compound & symmetry & functional & remark & magnetic moment per formula unit [μB] \\
\hline
YMo & P21/c & r²SCAN & the magnetic order is undecided & 0.2 \\